First-principles data

Formula; Symmetry; Method; Result
V3Si2; P4/mbm, no. 127; r2SCAN; "silicon electric field gradient (V_zz) -1.43 ×10²¹ V/m²; Si-site field-gradient asymmetry parameter 0.15"
MgCo3O(PO4)3; P-1; r²SCAN+U; "magnesium electric field gradient (V_zz) -2.10 ×10²¹ V/m²; Mg-site field-gradient asymmetry parameter 0.49; absolute value of the nuclear quadrupole coupling constant of magnesium 10.1 MHz; highest NQR transition frequency for Mg 2.91 MHz"
Ca2AgSi2; C2/m, no. 12; r2SCAN; "silver electric field gradient (V_zz) 8.78 ×10²¹ V/m²; Ag-site field-gradient asymmetry parameter 0.33"
Y5AuGa2; I4/mcm, no. 140; r2SCAN; "gallium electric field gradient (V_zz) 3.56 ×10²¹ V/m²; Ga-site field-gradient asymmetry parameter 0.67; absolute value of the nuclear quadrupole coupling constant of gallium 14.7 MHz; highest NQR transition frequency for Ga 7.89 MHz"